TaCuAl₄ intermetallic [#123] was studied in r²SCAN+SOC, where its DOS within ~0.2 eV of EF equals 0.467 states/eV per atom.

Cu₂ZnSiS₂Te₂ [#5] was studied in WC, where its computed Eg equals 0.66 eV.

Within r²SCAN, Pb₂(BO₃)F [#176] is found to have an E_above_hull of 0.0 meV per atom, an energy of cohesion of 5.09 eV per atom, a mass density of 7.26 g/cm³ and an energy of formation including the spin-orbit interaction of -1.968 eV per atom.

cesium lithium gold fluoride (Cs₂LiAu₃F₁₂) [#148] was studied in r²SCAN, where its E_above_hull equals 0.0 meV per atom, its energy of cohesion equals 3.27 eV per atom, its mass density equals 5.90 g/cm³ and its energy of formation including the spin-orbit interaction equals -1.974 eV per atom.

Within HSE, Tl₃GeTe₃ [#2] is found to have a computed Eg of 1.19 eV.

Within optB88-vdW, Nb₂SeS₂ [#11] is found to have an average volume per atom of 19.3 Å^3/atom.

Y₂GeNbN₅ [#36] was studied in r²SCAN shifted to the HSE06 gap, where its zero-frequency electronic refractive index equals 2.92, its optical permittivity ε_opt equals 8.50, its index of refraction n for 589 nm light equals 3.20, its long-wavelength birefringence equals 0.304, its refractive-index anisotropy at 589 nm equals 0.258 and its E_onset (direct absorption, α = 1/μm) equals 1.62 eV.

Within BEEF-vdW, Ti2GaN [P63/mmc] is found to have a rigidity modulus μ of the isotropic aggregate of 109 GPa, an orientation-averaged Young's modulus of 265 GPa, an isotropic Poisson's ratio of 0.215, an elastic modulus C11 of 295 GPa, an elastic modulus C12 of 74.5 GPa and an elastic modulus C13 of 96.0 GPa.

Within r²SCAN, magnesium ruthenium phosphide (MgRuP) [#189] is found to have a partial DOS of Ru 4d states at EF per eV and Ru atom of 0.49 and a partial DOS of P 3p states at EF per eV and P atom of 0.27.

LaGd₂Mg₃CdIn₂ [#38] was studied in r²SCAN, where its DOS(EF) equals 0.43 per eV per atom.

CaNiAl₃ intermetallic [#11] was studied in r²SCAN, where its ħω_p equals 4.52 eV, its rms band velocity at the Fermi level equals 5.78 ×10⁵ m/s, its figure of merit ρ0λ equals 15.3 ×10⁻¹⁶ Ω m², its ħω_p,min equals 3.31 eV, its Drude plasma energy (maximum over directions) equals 5.92 eV and its resistivity–mean free path product along the best axis equals 9.77 ×10⁻¹⁶ Ω m².

Within r²SCAN, ZrPt3 on AlGaN2(0001) is found to have a specific interface energy γi of 1.35 J/m².

GeSi5C5Sn [P3m1] (+0.8% biaxial strain in the (0001) plane) was studied in PET-MAD-S 1.6 (machine-learned potential), where its lowest zone-center optical phonon frequency (negative if imaginary) equals 80.96 cm-1.

Within r²SCAN, Ni₅Ir intermetallic [#123] is found to have an average volume per atom of 11.3 Å^3/atom.

Within r²SCAN shifted to the HSE06 gap, sodium gold hydride (Na₂AuH₅) [#107] is found to have a computed offset of the absorption onset above the band gap of 1.05 eV, an E_onset (direct absorption, α = 10/μm) of 3.10 eV, a direct optical absorption coefficient α at λ = 589 nm of 0.00 per μm and a maximum theoretical PV efficiency for a 0.5-micrometer-thick absorber (direct absorption only) of 4.3 %.

Within r²SCAN+rVV10, CsMnCmSe₃ [#63] is found to have an effective mass of electrons of 4.30 m0.